Calculated properties

| compound | symmetry | functional | result |
|---|---|---|---|
| GaBP2 | Cmmm | r²SCAN-L | unit cell volume (16 atoms) 265.3 Å³ |
| ZnCdIn<sub>4</sub>O<sub>8</sub> | F-43m, No. 216 | SevenNet-l3i5 (machine-learned potential) | unit cell volume 778.9 Å³; number of formula units Z 4 |
| Sc<sub>4</sub>Zr<sub>2</sub>In<sub>2</sub>ON | I4/mmm, No. 139 | rMS-RPBEl | cell volume V (Z = 2) 361.4 Å³ |
| Mg<sub>2</sub>InN | R-3m, No. 166 | hybrid DFT (HSE06) | unit-cell volume (hexagonal axes, 12 atoms) 205.2 Å³ |
| YLu<sub>3</sub>Cu<sub>4</sub>C<sub>4</sub> | I-42m, No. 121 | DFT (r2SCAN) | unit cell volume 360.6 Å³; number of formula units Z 2 |
| KFeS<sub>2</sub> (potassium iron disulfide) | C2/c, No. 15 | PET-OMat-S (machine-learned potential) | unit-cell volume (16 atoms) 385.7 Å³ |
| Fe<sub>11</sub>Co<sub>3</sub>Rh<sub>2</sub> | Pm-3m, No. 221 | DFT (r2SCAN) | cell volume 192.2 Å³; number of atoms in the cell 16; volume per atom 12.01 Å³ |
| Ba<sub>2</sub>ZnGa | P4/mmm, No. 123 | mBEEF | conventional cell volume (Z = 1) 135.5 Å³ |
| Au<sub>4</sub>GaPb | R3, No. 146 | DFT-PBEsol | volume of the unit cell (hexagonal axes, Z = 3) 350.6 Å³; volume per atom 19.48 Å³ |
| Sn<sub>4</sub>PbS<sub>2</sub>Se<sub>3</sub> | Imm2, No. 44 | PET-OMat-S (machine-learned potential) | unit cell volume (Z = 2) 545.7 Å³; volume per atom 27.28 Å³ |
| ZrGe<sub>3</sub>O<sub>8</sub> | P2/m, No. 10 | rigid-ion Morse (force field) | volume of the unit cell (12 atoms) 122.6 Å³ |
| Cs2SnHgBr6 | R-3 | HSEsol | volume of the unit cell (hexagonal axes) 1070 Å³; number of atoms in the cell 30 |
| Tb<sub>4</sub>Mn<sub>5</sub>Co<sub>3</sub> | P6<sub>3</sub>/mmc, No. 194 | DFT-PBE | unit cell volume 389.3 Å³; number of formula units Z 2 |
| Mg<sub>2</sub>Cd<sub>2</sub>SeS<sub>3</sub> | P1, No. 1 | DFT-PBEsol | cell volume 187.4 Å³; number of formula units Z 1 |
| Sc<sub>2</sub>In | P6<sub>3</sub>/mmc, No. 194 | PET-OMAD-S (machine-learned potential) | unit-cell volume (6 atoms) 133.7 Å³ |
| WRu<sub>2</sub>Ga | P4/mmm, No. 123 | PET-OMat-S (machine-learned potential) | unit-cell volume (4 atoms) 57.60 Å³; volume per atom 14.40 Å³ |